Computed values

We ran r²SCAN on Zn2SnGeAs4 (I-4) and found that its cell volume V is 382.4 Å³, its number of formula units Z is 2 and its volume per atom is 23.90 Å³.
When monoclinic Sr2HfCl8 (C2/m) is calculated with r2SCAN+rVV10, the unit-cell volume is 626.6 Å³, the number of atoms in the cell is 22 and the volume per atom is 28.48 Å³.
When rhombohedral YScIn2N4 (R-3m) is calculated with r²SCAN, the unit cell volume (hexagonal axes) is 308.1 Å³, the number of formula units Z is 3 and the volume per atom is 12.84 Å³.
When rhombohedral Ca2Be3SnAs4 (R-3m) is calculated with r2SCAN+rVV10, the cell volume V (hexagonal axes, Z = 6) is 1178 Å³.
When tetragonal SrLa4Ni2N5 (I4/mmm) is calculated with r²SCAN, the conventional cell volume is 420.5 Å³, the number of formula units Z is 2 and the volume per atom is 17.52 Å³.
When orthorhombic OsSnS (Pmn21) is calculated with PBE, the unit-cell volume is 110.8 Å³ and the number of formula units Z is 2.
When Zr2Pd9Hg (P4/mmm) is calculated with r²SCAN, the unit cell volume (Z = 1) is 193.1 Å³.
We ran r²SCAN on tetragonal NaAgCl2 (P4/mmm) and found that its volume of the unit cell is 85.69 Å³, its number of formula units Z is 1 and its volume per atom is 21.42 Å³.
When monoclinic CsLiHgBr4 (P21/m) is calculated with r2SCAN+rVV10, the unit cell volume (Z = 2) is 447.9 Å³.
When monoclinic CsAuTe3 (C2/c) is calculated with r²SCAN, the unit cell volume is 796.0 Å³ and the number of formula units Z is 4.
When orthorhombic Cd3ZnHgSeTe4 (C222) is calculated with PET-OMat-S (machine-learned potential), the unit cell volume is 1347 Å³ and the number of formula units Z is 4.
When PTaC2 (R3m) is calculated with PBEsol, the unit cell volume (hexagonal axes, Z = 3) is 138.3 Å³ and the volume per atom is 11.53 Å³.
When tetragonal HfTi2SnC (P4/mmm) is calculated with r²SCAN, the cell volume (Z = 1) is 81.30 Å³.
We ran PBE on NaCl-type indium arsenide and found that its unit cell volume is 191.9 Å³ and its number of atoms in the cell is 8.
We ran r²SCAN on D03-ordered Fe3Co and found that its unit cell volume (Z = 4) is 182.9 Å³.
We ran HSE06 on CuSbTeSe (P21/m) and found that its unit cell volume (Z = 4) is 429.1 Å³ and its volume per atom is 26.82 Å³.
We ran optB88-vdW on cubic TiMnRhPb (F-43m) and found that its unit cell volume is 250.3 Å³ and its number of formula units Z is 4.
We ran r²SCAN on Cd2B2O5 (P-1) and found that its cell volume is 210.8 Å³ and its number of formula units Z is 2.
When rhombohedral Zr5CN4 (R-3m) is calculated with r²SCAN, the unit cell volume (hexagonal axes, 30 atoms) is 368.1 Å³ and the volume per atom is 12.27 Å³.
We ran r2SCAN+D3(BJ) on InS (C2/m) and found that its cell volume is 212.0 Å³, its number of atoms in the cell is 8 and its volume per atom is 26.51 Å³.
When monoclinic TiPtSO3 (Cm) is calculated with r²SCAN, the unit-cell volume is 302.7 Å³, the number of formula units Z is 4 and the volume per atom is 12.61 Å³.
When monoclinic Hf4NbS10 (C2/m) is calculated with r2SCAN+D3(BJ), the unit cell volume (Z = 2) is 650.1 Å³ and the volume per atom is 21.67 Å³.
When Ga5AlPAs5 (P3m1) is calculated with GFN1-xTB (tight binding), the unit cell volume (12 atoms) is 280.6 Å³ and the volume per atom is 23.38 Å³.
When tetragonal ScMo2In4 (I4/mmm) is calculated with PBEsol, the unit cell volume is 274.9 Å³, the number of atoms in the cell is 14 and the volume per atom is 19.63 Å³.